Calculated properties

PET-OMat-S (machine-learned potential) predicts that HgInGaTe4 (space group #82) (remark: without LO-TO splitting) has a top optical phonon of 196 cm⁻¹.

DFT (r2SCAN) gives MgCo6P4 (space group #187) (remark: without LO-TO splitting) a top optical phonon of 454 cm⁻¹.

DFT (r2SCAN) predicts that ordered BeSn0.5Ge0.5P2 (space group #82) (remark: without LO-TO splitting) has a top optical phonon of 594 cm⁻¹.

r²SCAN+rVV10 predicts that scandium iodide (space group #148) (remark: without LO-TO splitting) has a top optical phonon of 256 cm⁻¹.

DFT (r2SCAN) gives D022 tantalum trialuminide (space group #139) ((100) in-plane biaxial strain of -1.5%, no out-of-plane cell relaxation) (remark: without LO-TO splitting) a top optical phonon of 384 cm⁻¹.

r²SCAN+rVV10 predicts that thallium bismuth sulfide (space group #166) (remark: without LO-TO splitting) has a top optical phonon of 246 cm⁻¹.

DFT (r2SCAN) predicts that FeRh4ZnIn2 (space group P4/mmm) (remark: without LO-TO splitting) has a top optical phonon of 237 cm⁻¹.

DFT (PBEsol) gives InGaAlVAs4 (space group #6) (ε_[100] = +0.8%, uniaxial) (remark: without LO-TO splitting) a top optical phonon of 342 cm⁻¹.

DFT (r2SCAN) predicts that GdRe4Si2 (space group #58) (remark: without LO-TO splitting) has a top optical phonon of 431 cm⁻¹.

DFT (r2SCAN) gives Mn4Fe3Ni (space group #123) (remark: doubtful: the cells may be in different spin or electronic states, so their differences needn't come from the stated change; without LO-TO splitting) a top optical phonon of 284 cm⁻¹.

HSE03 predicts that V2PdSi2 (space group #71) (constrained to the Ti2PdSi2 lattice) (remark: without LO-TO splitting) has a top optical phonon of 478 cm⁻¹.

MACE-MPA-0 (machine-learned potential) predicts that Na2ScTiO4 (space group #10) (remark: without LO-TO splitting) has a top optical phonon of 508 cm⁻¹.

r²SCAN+rVV10 gives Rb2NaScBr6 (space group Fm-3m) (remark: has imaginary modes; without LO-TO splitting) a top optical phonon of 254 cm⁻¹.

DFT (r2SCAN) gives AgMgF6 (space group P-1) (remark: without LO-TO splitting) a top optical phonon of 580 cm⁻¹.

DFT (PBEsol) predicts that Ta4NiCo (space group #97) (+1.5% strain along [001], no Poisson relaxation) (remark: without LO-TO splitting) has a top optical phonon of 320 cm⁻¹.

DFT (PBEsol) gives YSc2InN4 (space group #139) (remark: without LO-TO splitting) a top optical phonon of 538 cm⁻¹.